First-principles data

r2SCAN+rVV10 predicts that Bi2TeS2 [R3m] has a net magnetic moment of 0.00 μB/formula unit. r²SCAN predicts that Li4(SO4)S [Ima2] has a magnetic moment of 0.00 μB per formula unit. r²SCAN predicts that Hf3NiCu2Al3 [P-62m] has a magnetic moment of 0.00 μB/formula unit. PBEsol gives SmThNF4 [R-3m] (remark: 4f moments left out) a total spin moment of 0.00 μB per formula unit. r²SCAN gives Lu3FeCo2C3 [P42/mmc] a magnetic moment per formula unit of 0.00 μB. r2SCAN+rVV10 gives MgPd3As [Pnma] a net moment per formula unit of 0.00 μB. r²SCAN predicts that Ti6V7C12 [R-3] has a net magnetic moment per formula unit of 0.00 μB. PBEsol predicts that FeCN2 [P-6m2] has a magnetic moment of 0.00 μB/formula unit. LDA gives AuVO2 [R-3m] (remark: another spin order may be lower) a total spin moment per formula unit of 0.94 μB. r²SCAN gives Li2Ta3WO12 [Cmm2] (remark: the magnetic order is undecided) a net moment of 0.02 μB per formula unit. PBEsol predicts that rock-salt ThC [Fm-3m] has a total magnetic moment of 0.00 μB per formula unit. r²SCAN gives L12 HfAl3 [Pm-3m] a magnetic moment of 0.00 μB/formula unit.